DFT results

At the diffusion Monte Carlo on cohesion (with LDA's fixed nodes) level, CaP<sub>2</sub> [Pna2<sub>1</sub>, #33] shows an E<sub>coh</sub> (DMC) of 3.55 eV/atom.
According to diffusion Monte Carlo on cohesion (with LDA's fixed nodes), SbPO<sub>2</sub>F<sub>6</sub> [P-1, #2] has an E<sub>coh</sub> (DMC) of 4.18 eV/atom.